{"compound": "trigonal N2 Te1 Ti2", "space_group": "P-3m1, #164", "method": "r2SCAN+D3(BJ)", "cell volume (Z = 1) [Å³]": 70.27}
{"compound": "TaSe2", "space_group": "P63/mmc", "method": "LDA", "cell volume [Å³]": 124.5, "number of atoms in the cell": 6}
{"compound": "tetragonal Nb1 Rh8", "space_group": "I4/mmm, #139", "method": "r2SCAN+rVV10", "cell volume (Z = 2) [Å³]": 251.3}
{"compound": "LiMgCd2InS5", "space_group": "Pm", "method": "r2SCAN+rVV10", "cell volume (20 atoms) [Å³]": 472.0, "volume per atom [Å³]": 23.60}